Simulation summary

Crystal, Space group, Case, Theory, Remark, Transition level above valence band (+3/-1) [eV], Transition level below conduction band (+3/-1) [eV]
N2 O3 Zr3, Cm, "C-on-N substitution, site at 0.09 0 0.18, multiplicity 2, Wyckoff letter a", r2SCAN with HSE06 band edges, further charges may be stable, 1.60, 2.28